HSE06+D3 run on CaSnCl4 (C2/m) finished: cell volume V (Z = 2) = 336.5 Å³, volume per atom = 28.04 Å³
N12 run on magnesium cadmium mercury telluride MgCd4Hg3Te8 (P3m1) finished: unit cell volume = 556.3 Å³, number of formula units Z = 1
RPBE run on Cs2MgSn3Se8 (P212121) (remark: it relaxed far from the starting structure) finished: volume of the conventional unit cell (56 atoms) = 2421 Å³
SevenNet-0 (machine-learned potential) run on zirconium monoarsenide (Fm-3m) finished: unit cell volume (8 atoms) = 164.6 Å³